Computed values

1. HfZr3C2Se2 in P3m1: DFT-r2SCAN convex hull distance ΔE_hull 0.0 meV atom⁻¹, energy of cohesion 6.84 eV atom⁻¹, D(E_F) 0.17 per eV per atom, γ_bare 3.20 mJ/(mol K²), crystal density 8.06 g/cm³, ΔE_f with SOC -1.369 eV atom⁻¹